## Li2PbMnF6 in R3
r²SCAN+U results
Pb 6s orbital occupancy per atom: 1.9
Pb 6s-band center vs. VBM (occupied states): -5.14 eV
Pb 6p orbital occupancy per atom: 0.7
Pb 6p-band center vs. VBM (occupied states): -4.23 eV
Mn 3d orbital occupancy per atom: 5.1
Mn 3d-band center vs. VBM (occupied states): -1.48 eV

## Ag9Zn2In in P4/mmm
r2SCAN results
In 5p orbital occupancy per atom: 2.7
band center ε_5p − EF of occupied In states: -3.32 eV

## TaGeAs in P4/nmm
r2SCAN results
Ta 5d orbital occupancy per atom: 4.1
band center ε_5d − EF of occupied Ta states: -3.27 eV
Ge 4s orbital occupancy per atom: 1.3
band center ε_4s − EF of occupied Ge states: -9.83 eV
Ge 4p orbital occupancy per atom: 2.8
As 4s orbital occupancy per atom: 1.6

## Gd2W2O7 in I41/a
r²SCAN+U results
Gd 5d orbital occupancy per atom: 1.1
Gd 5d-band center vs. VBM (occupied states): -5.18 eV
Gd 4f orbital occupancy per atom: 7.1
Gd 4f-band center vs. VBM (occupied states): -4.78 eV
W 5d orbital occupancy per atom: 3.5
W 5d-band center vs. VBM (occupied states): -4.18 eV

## orthorhombic Gd3Cu4Sn4 in Immm, orthorhombic
r2SCAN results
Gd 5d orbital occupancy per atom: 2.3
band center ε_5d − EF of occupied Gd states: -2.37 eV
Gd 4f orbital occupancy per atom: 7.0
band center ε_4f − EF of occupied Gd states: -5.56 eV
Cu 3d orbital occupancy per atom: 9.7
band center ε_3d − EF of occupied Cu states: -3.09 eV

## triclinic Pr2GeO4(CN2) in P-1, triclinic
r2SCAN results
Pr 5d orbital occupancy per atom: 1.2
Pr 5d-band center vs. VBM (occupied states): -3.47 eV
Ge 4s orbital occupancy per atom: 0.6
Ge 4s-band center vs. VBM (occupied states): -7.35 eV
Ge 4p orbital occupancy per atom: 0.9
Ge 4p-band center vs. VBM (occupied states): -4.55 eV

## BaRhPF in P4/nmm
r2SCAN results
F 2p orbital occupancy per atom: 5.6
band center ε_2p − EF of occupied F states: -6.47 eV

## Ca2Ag5Au4 in Fmmm
r2SCAN results
Ag 4d orbital occupancy per atom: 9.9
band center ε_4d − EF of occupied Ag states: -4.81 eV
Au 5d orbital occupancy per atom: 9.8
band center ε_5d − EF of occupied Au states: -4.42 eV